With r2SCAN meta-GGA, we obtain for amorphous tungsten-copper (57 at.% W and 43 at.% Cu) (remark: a learned potential made the glass; the alloy has partly unmixed; some cells are partly ordered) a volumetric mass density of 15.2 g cm⁻³.
With PBEsol+DMFT at 600 K with a fixed double counting, paramagnetic, we obtain for orthorhombic MnFeRu2 (space group Pmm2) (double counting: fixed, bands: pbesol, kelvin: 600) an Eg (DMFT, paramagnetic) of 0.0 eV, a m*/m_band (DMFT) of 2.84, a γ per formula unit (DMFT) of 35.8 mJ/(mol K²), a largest persistent on-site moment along one axis in the paramagnetic DMFT solution of 1.97 Bohr magnetons and a maximum instantaneous local moment along a single axis (DMFT) of 2.79 Bohr magnetons.
Calculations on tetragonal La3Fe2Si2N3 (space group I4/mmm) with r2SCAN meta-GGA yield a plasma frequency of 2.55 eV, a Fermi velocity vF (rms) of 3.97 ×10⁵ m/s, a product of resistivity and mean free path of 32.5 ×10⁻¹⁶ Ω m², a smallest intraband plasma frequency of 1.46 eV, a largest principal value of ωp of 2.95 eV and a figure of merit ρλ along the optimal transport axis of 24.7 ×10⁻¹⁶ Ω m².
With r2SCAN+rVV10, we obtain for a (010)-oriented orthorhombic Cs2TeSe2 surface (space group Cmc2_1) a specific surface energy of 0.28 J/m^2.
Calculations on a (221)-oriented cubic WRu2Zn surface (space group Fm-3m) with r2SCAN meta-GGA yield a specific surface energy of 3.04 J/m^2.
With r2SCAN meta-GGA, we obtain for tetragonal Y2BiO2 (space group I4/mmm) (for T = 600 K) a 50% quantile of the κL-weighted phonon frequency distribution of 161 cm⁻¹ and a 90% quantile of the κL-weighted phonon frequency distribution of 492 cm⁻¹.
Calculations on triclinic SrVMoO6 (space group P1) with r2SCAN+U yield an average Sr Bader charge of 1.71 e, an average V Bader charge of 2.18 e, an average Mo Bader charge of 2.89 e and an average O Bader charge of -1.13 e.
With PET-OMat-S (machine-learned potential), we obtain for Ru2Ti3Al (space group Amm2) a highest zone-center phonon frequency of the computed cell of 341.6 cm⁻¹ and a formation energy referenced to the I4/mmm phases of RuAl2 and RuTi2 of -1.544 meV/atom.